First-principles data

Formula, Symmetry, Functional, N 2p orbital occupancy per atom, DOS-weighted average of E − E_VBM over occupied N 2p states [eV], Cl 3p orbital occupancy per atom, DOS-weighted average of E − E_VBM over occupied Cl 3p states [eV]
C16H10Cl2N2O4, P21/c, r²SCAN+rVV10, 3.0, -7.10, 5.1, -3.76